DFT results

At the DFT (PBEsol) level, Mg4PtCuGe2 [P-6m2] shows a unit-cell volume (Z = 1) of 139.6 Å³.
At the DFT (r2SCAN) level, FeNi3Al2Si2 [P1] shows a unit-cell volume of 91.52 Å³ and a number of formula units Z of 1.
According to r2SCAN+rVV10, Rb6OBr2 [Fm-3m] has a unit-cell volume (Z = 4) of 1529 Å³ and a volume per atom of 42.48 Å³.
According to DFT (r2SCAN), Ta4W2Ru3 [P-3m1] has a unit-cell volume of 144.1 Å³, a number of atoms in the cell of 9 and a volume per atom of 16.01 Å³.
According to EAM (force field), AgAl [P213] has a unit-cell volume of 140.4 Å³ and a number of atoms in the cell of 8.
At the r2SCAN+rVV10 level, Mg4Cu3AgSb4 [I-4c2] shows a unit-cell volume (48 atoms) of 960.5 Å³.
At the hybrid DFT (HSE06) level, Ga4SbAs3 [Cmc21] shows a unit-cell volume of 777.7 Å³ and a number of formula units Z of 4.
At the r2SCAN+rVV10 level, Ba2Mg3H10 [C2/m] shows a unit-cell volume (Z = 4) of 751.2 Å³.
At the r2SCANh level, Rb2UTiO6 [R3m] shows a unit-cell volume (hexagonal axes, Z = 3) of 414.6 Å³.
At the hybrid DFT (HSE06) level, Lu2UO6 [Immm] shows a unit-cell volume (Z = 2) of 215.6 Å³ and a volume per atom of 11.98 Å³.
At the BLYP level, SrCaC2O6 [R-3] shows a unit-cell volume (hexagonal axes, 30 atoms) of 421.4 Å³.
At the r2SCAN+rVV10 level, Li5Ta24Se49 [P3m1] shows a unit-cell volume (78 atoms) of 1740 Å³ and a volume per atom of 22.31 Å³.
At the DFT (PBEsol) level, Pd2Ni6GeSi3 [Pm] shows a unit-cell volume (12 atoms) of 141.1 Å³.
According to rVV10, ZrHf2S2Se4 [C2] has a unit-cell volume (18 atoms) of 449.8 Å³.
At the r2SCANh+SOC level, ScInSe2 [R-3m] shows a unit-cell volume (hexagonal axes) of 306.3 Å³ and a number of formula units Z of 3.
At the DFT (PBEsol) level, Sn2GeSiO8 [P2] shows a unit-cell volume of 121.1 Å³, a number of formula units Z of 1 and a volume per atom of 10.10 Å³.